1. Ga9Ni2Sr (space group #191): DFT (PBE) unit cell volume (Z = 1) 219.6 Å³
2. As4MnRu (space group #10): DFT (PBEsol) unit cell volume 95.79 Å³, number of atoms in the cell 6